Calculated properties

[HSE06 hybrid DFT] YPdMgGe2 (space group I-4m2): lowest q = 0 optical phonon frequency ν_opt (minus sign if imaginary) = 91.27 1/cm